{"formula": "Ga2Pt4Ni3", "sg": "C2/m, monoclinic", "xc": "DFT (r2SCAN)", "magnetic moment per atom [Bohr magnetons per atom]": 0.24}
{"formula": "ZrTiZn4", "sg": "F-43m", "case": "+1.5% biaxial strain in the (001) plane", "xc": "DFT (r2SCAN)", "magnetic moment per atom [Bohr magnetons per atom]": 0.43}
{"formula": "Rb4NaPu3O12", "sg": "Im-3m", "xc": "DFT (r2SCAN)", "magnetic moment per atom [Bohr magnetons per atom]": 0.15}
{"formula": "AgBa8P5", "sg": "P1, triclinic", "xc": "r2SCAN+rVV10", "magnetic moment per atom [Bohr magnetons per atom]": 0.00}
{"formula": "BaCu2As2O8", "sg": "P21/c, monoclinic", "xc": "DFT (r2SCAN)", "magnetic moment per atom [Bohr magnetons per atom]": 0.00}
{"formula": "Cs2CuMnCl6", "sg": "I4/mmm", "xc": "hybrid DFT (HSE06)", "remark": "doubtful", "magnetic moment per atom [Bohr magnetons per atom]": 0.40}
{"formula": "Y3AlN", "sg": "Cmcm", "xc": "DFT (r2SCAN)", "magnetic moment per atom [Bohr magnetons per atom]": 0.00}
{"formula": "CrH2P3O10", "sg": "P21/c, monoclinic", "xc": "r2SCAN+U", "magnetic moment per atom [Bohr magnetons per atom]": 0.19}
{"formula": "CrPt9Sb2", "sg": "P4/mmm", "xc": "DFT (r2SCAN)", "magnetic moment per atom [Bohr magnetons per atom]": 0.00}
{"formula": "ZnCuV2", "sg": "Pmma, orthorhombic", "xc": "DFT (r2SCAN)", "magnetic moment per atom [Bohr magnetons per atom]": 0.00}
{"formula": "trigonal GeSb4Te7", "xc": "vdW-DF3-opt2", "magnetic moment per atom [Bohr magnetons per atom]": 0.00}
{"formula": "Mg2MnI6", "sg": "P-31m", "xc": "r2SCAN+U+rVV10", "magnetic moment per atom [Bohr magnetons per atom]": 0.00}
{"formula": "NbP3O9", "sg": "Cc, monoclinic", "xc": "DFT (r2SCAN)", "magnetic moment per atom [Bohr magnetons per atom]": 0.15}
{"formula": "Pd9Si2", "sg": "Pnma, orthorhombic", "xc": "DFT (r2SCAN)", "magnetic moment per atom [Bohr magnetons per atom]": 0.00}
{"formula": "Ti4Ru2Fe4Ir2Zn3Ga", "sg": "Fmm2", "xc": "GAM", "remark": "doubtful", "magnetic moment per atom [Bohr magnetons per atom]": 0.40}
{"formula": "AgTi4P6O24", "sg": "P-1, triclinic", "xc": "DFT (r2SCAN)", "magnetic moment per atom [Bohr magnetons per atom]": 0.03}